Computed values

F substituting for Te (F$_\text{Te}$) in 3R-molybdenum ditelluride (site 3a at 0 0 0.25) was studied in r2SCAN+rVV10 with HSE06 band edges, where its number of unpaired electrons (q = +1) equals 0.00, its number of unpaired electrons (q = 0) equals 1 and its number of unpaired electrons (q = -1) equals 0.00.

Within r2SCAN+rVV10, neodymium antimonide (100) on YGe$_{3}$(010) is found to have a minimum interfacial distance of 2.78 angstrom and a contact potential of -1.04 eV.

The (10-11) surface of La4ZnAl2 (R-3m) (13.4 Å film) was studied in mBEEF (remark: doubtful: it includes the strain energy of another functional's geometry), where its surface formation energy equals 0.9 J/m^2.

Within r²SCAN, Y$_{2}$Pt$_{4}$GaAl$_{3}$ (P$\bar{4}$m2) is found to have an intensity reflection coefficient at 450 nm of 44 %, an intensity reflection coefficient at 550 nm of 56 %, an intensity reflection coefficient at 633 nm of 61 % and an intensity reflection coefficient at 650 nm of 62 %.

C$_{14}$H$_{26}$NiO$_{6}$ (P$\bar{1}$) was studied in r2SCAN+rVV10, where its magnetic moment equals 0.0 μ_B/atom.

Ti$_{10}$CoSnSb$_{4}$ (I422) was studied in r²SCAN, where its magnetic moment equals 0.1 μ_B/atom.

Within r2SCAN+rVV10, trimethylamine borane (C$_{3}$H$_{12}$BN) (P2$_{1}$/c) is found to have a hole effective mass along c of 6.5 m_0 and a m$_{h}$* along b of 13 m_0.

The (110) surface of Ca$_{2}$HfO$_{4}$ (Pbam) (Ca termination above O, from the bulk band edges) was studied in HSE06, where its surface ionization potential (IP) equals 5.1 eV.

The (110) surface of Cs$_{2}$BiF$_{6}$ (Fm$\bar{3}$m) (9.9 Å film) was studied in r²SCAN, where its calculated band gap E$_{g}$ equals 0.0 eV.

Within r²SCAN, cesium hexafluororhenate(IV) (Cs$_{2}$ReF$_{6}$) (P$\bar{3}$m1) is found to have a magnetic moment of 0.3 μ_B/atom.

potassium fluoride (100) on polar orthorhombic zirconia(100) was studied in r2SCAN+rVV10, where its ideal work of separation (W$_{sep}$) equals 0.792 J/m^2, its minimum interfacial distance equals 2.22 angstrom and its interface dipole potential equals -2.91 eV.

Y3CuGa12 (P4/mmm) was studied in r²SCAN, where its ρλ along the worst axis equals 24.6 ×10⁻¹⁶ Ω m².